HfScOxNy glass (Hf:Sc = 52:48, O:N = 71:29) by r2SCAN+rVV10 (remark: a learned potential made the glass; this method failed its lab check; its conductivities tend to be low) → Allen-Feldman thermal conductivity at 300 K 0.851 W/(m K), thermal diffusivity at 300 K 0.342 mm²/s
Mg6CoMnO8 (space group P4/mmm) by r2SCAN+U → bulk modulus 169 GPa
sursassite Mn2Al3Si3O11(OH)3 by r²SCAN → spin moment of Mn 4.24 μB
TlFeS2 (space group C2/m) by SCAN (remark: not the ground state; doubtful) → density of states within about 0.4 eV of the Fermi level 0.691 states/eV per atom